| Formula | Symmetry | Theory | Result |
|---|---|---|---|
| MgSO4 | F-43m | DFT (PBEsol) | cell volume V (24 atoms) 476.2 Å³; volume per atom 19.84 Å³ |
| Ba(BH$_4$)$_2$ | R-3 | DFT (r2SCAN) | unit cell volume (hexagonal axes, Z = 3) 315.5 Å³; volume per atom 9.560 Å³ |
| SnPbGe2F8 | P1 | rVV10 | conventional cell volume (Z = 1) 192.7 Å³ |
| La2Ni3 | Cmcm | DFT (r2SCAN) | unit-cell volume 412.8 Å³; number of formula units Z 4 |